Simulation summary

At the r2SCAN+rVV10 with HSE06 band edges level, C on O's site in Au(SeO3)Cl (P-1) (site 2i at 0.09 0.0 0.68) shows a unpaired electrons (charge +2) of 0.00, a unpaired electrons (charge +1) of 1 and a unpaired electrons (charge 0) of 0.00.

According to r2SCAN with HSE06 band edges, Te substituting for Sb in La3SbO3 (C2/m) has a unpaired electrons (charge +1) of 0.00, a unpaired electrons (charge 0) of 1 and a unpaired electrons (charge -1) of 0.00.

According to r2SCAN with HSE06 band edges, a Zr antisite on the La site in La2Zr2O7 (lanthanum zirconium oxide) (C2/m) (remark: further charges may be stable) has a unpaired electrons (charge +1) of 0.00 and a unpaired electrons (charge 0) of 1.

At the r2SCAN with HSE06 band edges level, Li substituting for Zn in ZnSnF6 (zinc tin fluoride) (R-3) (remark: further charges may be stable) shows a unpaired electrons (charge 0) of 1 and a unpaired electrons (charge -1) of 0.00.

At the r2SCAN with HSE06 band edges level, S substituting for F in LiAsF6 (R-3) (remark: further charges may be stable) shows a unpaired electrons (charge +3) of 0.00, a unpaired electrons (charge +2) of 1, a unpaired electrons (charge +1) of 0.00, a unpaired electrons (charge 0) of 1 and a unpaired electrons (charge -1) of 0.00.

According to r2SCAN with HSE06 band edges, a Sr antisite on the Li site in LiSr2CN2Br3 (Fd-3m) (remark: further charges may be stable) has a unpaired electrons (charge +1) of 0.00 and a unpaired electrons (charge 0) of 1.

According to r2SCAN with HSE06 band edges, Si substituting for N in Ca4CN4 (Pnma) (site 4c at 0.45 0.25 0.13) (remark: further charges may be stable) has a unpaired electrons (charge 0) of 1 and a unpaired electrons (charge -1) of 0.00.

At the r2SCAN with HSE06 band edges level, Sb on Sn's site in AgSnO(PO4) (C2/c) shows a unpaired electrons (charge +1) of 0.00, a unpaired electrons (charge 0) of 1 and a unpaired electrons (charge -1) of 0.00.

At the r2SCAN with HSE06 band edges level, V on Ta's site in Ba5Ta4O15 (P-3m1) (site 2c at 0 0 0.31) shows a unpaired electrons (charge +3) of 1, a unpaired electrons (charge +2) of 0.00, a unpaired electrons (charge 0) of 0.00 and a unpaired electrons (charge -1) of 1.

According to r2SCAN with HSE06 band edges, a Mg-site vacancy in Mg3N2 (magnesium nitride) (Ia-3) has a unpaired electrons (charge +4) of 0.00, a unpaired electrons (charge +3) of 1, a unpaired electrons (charge +1) of 1, a unpaired electrons (charge 0) of 2, a unpaired electrons (charge -1) of 1 and a unpaired electrons (charge -2) of 0.00.

According to r2SCAN with HSE06 band edges, Ta substituting for Mo in tetragonal MoBaO4 (remark: further charges may be stable) has a unpaired electrons (charge +1) of 0.00, a unpaired electrons (charge 0) of 1 and a unpaired electrons (charge -1) of 0.00.

At the r2SCAN with HSE06 band edges level, a Sn-site vacancy in In2SnO5 (indium tin oxide) (Cmcm) shows a unpaired electrons (charge +3) of 1, a unpaired electrons (charge +1) of 1, a unpaired electrons (charge 0) of 2 and a unpaired electrons (charge -1) of 1.